Ba6ZrO8 (Fm-3m, no. 225) by r2SCAN => elastic constant (C11) 138 GPa, elastic constant (C12) 51.0 GPa, elastic constant (C44) 40.3 GPa
Cr2O(PO4) (C2/c, no. 15) by r2SCAN+U => elastic constant (C44) 85.2 GPa, elastic constant (C55) 106 GPa, elastic constant (C66) 73.7 GPa, elastic constant (C15) 26.7 GPa, elastic constant (C25) -8.2 GPa, elastic constant (C35) 9.3 GPa
Ni(H2PO4)2·2H2O (P21/c, no. 14) by r2SCAN+U+rVV10 => elastic constant (C46) -3.1 GPa
Ca(N3)2·2H2O (P21/c, no. 14) by r2SCAN+rVV10 => elastic constant (C44) 11.7 GPa, elastic constant (C55) 15.6 GPa, elastic constant (C66) 30.9 GPa, elastic constant (C15) 10.9 GPa, elastic constant (C25) 4.0 GPa, elastic constant (C35) 7.5 GPa
In3BiSe (P21/m, no. 11) by r2SCAN+rVV10 => elastic constant (C44) 19.4 GPa, elastic constant (C55) 15.2 GPa, elastic constant (C66) 15.1 GPa, elastic constant (C15) -4.8 GPa, elastic constant (C25) 2.3 GPa, elastic constant (C35) 3.8 GPa
SbTeI (C2/m, no. 12) by r2SCAN+rVV10 => elastic constant (C11) 26.7 GPa, elastic constant (C12) 12.3 GPa, elastic constant (C13) 12.0 GPa, elastic constant (C22) 53.3 GPa, elastic constant (C23) 11.6 GPa, elastic constant (C33) 40.9 GPa
CaMgVF6 (P-31c, no. 163) by r2SCAN+U => elastic constant (C11) 135 GPa, elastic constant (C12) 68.4 GPa, elastic constant (C13) 63.7 GPa, elastic constant (C33) 86.6 GPa, elastic constant (C44) 47.9 GPa, elastic constant (C15) 8.1 GPa
Cs2HgI4 (P21/m) by r2SCAN+rVV10 => elastic constant (C46) -1.3 GPa